- Ga₂In₂AlN₅ in R-3m: PBEsol volume of the conventional unit cell (hexagonal axes) 312.9 Å³, number of atoms in the cell 30, volume per atom 10.43 Å³